DFT results

crystal  space group  method  result
Cr3Ti5O16  Cm  r²SCAN+U  unit-cell volume 485.8 Å³; number of atoms in the cell 48
FePt2Ni  Cmmm  DFT-LDA  unit cell volume (Z = 2) 101.8 Å³; volume per atom 12.73 Å³
HfGe2  P6222  r²SCAN+rVV10  volume of the unit cell (9 atoms) 156.6 Å³
trigonal TaSiC2  P3m1, trigonal  MACE-MPA-0 (machine-learned potential)  volume of the conventional unit cell 147.0 Å³; number of atoms in the cell 12
α-ThC2  -  rev-vdW-DF2  cell volume V 185.0 Å³; number of formula units Z 4
tetragonal Mn2Ni3Pd3N2  P4mm, tetragonal  DFT (PBE)  cell volume V 126.8 Å³; number of atoms in the cell 10
monoclinic Cu5Pt  P2/m, monoclinic  DFT (PBEsol)  unit cell volume (6 atoms) 72.62 Å³; volume per atom 12.10 Å³
rhombohedral InZr2N  R3m, rhombohedral  r²SCAN+SOC  unit cell volume (hexagonal axes) 209.9 Å³; number of formula units Z 3
tetragonal FeW4  I4/m, tetragonal  r2SCAN meta-GGA  unit cell volume (Z = 2) 152.3 Å³
tetragonal CrWO6  P4/mbm, tetragonal  DFT (PBEsol)  unit cell volume (Z = 2) 194.8 Å³
tetragonal Al5CuRh4  P4/mmm, tetragonal  PET-OMat-S (machine-learned potential)  unit cell volume (10 atoms) 134.9 Å³
rhombohedral SnMgTe2  R-3m, rhombohedral  r²SCAN+rVV10  unit-cell volume (hexagonal axes, Z = 6) 696.7 Å³